Calculations on ilmenite-type ZnMnO3 with DFT (r2SCAN) yield a spin-spiral stabilization energy relative to the most stable collinear configuration of 0.2 meV per magnetic atom.
With r²SCAN+U, we obtain for Ba2LaWO6 in P21/c a spin-spiral stabilization energy relative to the most stable collinear configuration of 0.0 meV per magnetic atom, a deviation from collinearity of the nearest mutually rotated spins in the spin spiral of 0.00 deg and a magnitude of the spin-spiral wave vector q of 0 ° per nm.